r2SCAN run on MgZr2N3 in C2/c finished: plasma energy (minimum over polarisation directions) = 4.32 eV, ω_p,mid/ω_p,max (principal values) = 1, flat-surface absorptance averaged over the solar spectrum = 50 %, T_vis (daylight, 200 nm thick film) = 7 %, plasmonic quality factor −ε_1/ε_2 at 555 nm = 0.00, optical reflectivity at a wavelength of 555 nm = 9 %
r2SCAN run on Ca8 Cd1 Mg1 Ni1 Pt1 in Imm2, wavelength: 633, thickness: 10 finished: plasma energy (minimum over polarisation directions) = 2.22 eV, ω_p,mid/ω_p,max (principal values) = 0.99, optical reflectivity at a wavelength of 633 nm = 69 %, plasmonic quality factor −ε_1/ε_2 at 633 nm = 0.99, lightness index L* = 86, color coordinate a* = -2